DFT results

α-bismuth monobromide by r²SCAN+rVV10 → volume of the conventional unit cell (32 atoms) 1109 Å³, volume per atom 34.65 Å³
Ni₂PdSn (Fm3̄m) by PBEsol → conventional cell volume 217.1 Å³, number of formula units Z 4
Sc₃YIn₂Al₃N₉ (P31m) by SevenNet-0 (machine-learned potential) → volume of the unit cell (18 atoms) 202.9 Å³
Ba₅YN₆ (C2/m) by PBEsol → conventional cell volume (Z = 2) 482.8 Å³
TiNbRh₆In₄ (Pmmm) by r2SCAN → unit-cell volume 195.0 Å³, number of formula units Z 1
CSi₅ (P2/c) by PBEsol → unit-cell volume (12 atoms) 194.4 Å³, volume per atom 16.20 Å³
GaAl₅ (Cmmm) by r2SCAN → conventional cell volume (12 atoms) 192.5 Å³, volume per atom 16.04 Å³
silver selenide (Ag₂Se) (Pn3̄m) by LDA → unit cell volume (6 atoms) 168.1 Å³
PrHoO₂Te (I4mm) by r2SCAN → cell volume (10 atoms) 203.1 Å³
SrAg3Ga4 (P4/mmm) by MACE-MPA-0 (machine-learned potential) (remark: doubtful: it relaxed to a cell whose proportions differ from the given one's by over 8%) → unit cell volume 175.5 Å³, number of formula units Z 1
TlHBr₂ (I4/mcm) by HSE06 → volume of the conventional unit cell 471.6 Å³, number of formula units Z 4
PdNi6Cu2Sn3 (P-3m1) by PBE → volume of the unit cell (12 atoms) 164.6 Å³
Tl₂BiInSe₄ (R3̄m) by r2SCAN → cell volume V (hexagonal axes) 688.6 Å³, number of atoms in the cell 24
SiGe (Fmmm) by Tersoff (force field) (remark: doubtful: it relaxed to a cell whose proportions differ from the given one's by over 8%) → cell volume V 360.9 Å³, number of formula units Z 8
cadmium iodide (CdI₂) (P3̄m1) by MACE-MPA-0+D3(BJ) (machine-learned potential) → volume of the conventional unit cell (24 atoms) 845.0 Å³
Cu₂ZrSe₃ (C2/m) by r2SCAN → unit cell volume 509.3 Å³, number of atoms in the cell 24
LiHC2O2 (P21/c) by r²SCAN+rVV10 → unit cell volume (24 atoms) 266.6 Å³, volume per atom 11.11 Å³
SnSiO₄ (P2/c) by PBEsol → cell volume 116.5 Å³, number of formula units Z 2, volume per atom 9.706 Å³
Au2CdSiTe4 (I-4) by HSE06 → cell volume (Z = 2) 493.6 Å³
NaAu3Co4O8 (Imm2) by r2SCAN → volume of the unit cell 350.0 Å³, number of atoms in the cell 32
forsterite (magnesium orthosilicate) by r²SCAN+D4 → unit cell volume 288.4 Å³, number of formula units Z 4
LaPtNi3Pd (Imma) by SevenNet-0 (machine-learned potential) → volume of the unit cell 384.9 Å³, number of atoms in the cell 24
AgCl (P63mc) by PBEsol → unit-cell volume (Z = 2) 102.1 Å³
HfNiCuIn (F4̄3m) by r2SCAN → unit cell volume 248.2 Å³, number of formula units Z 4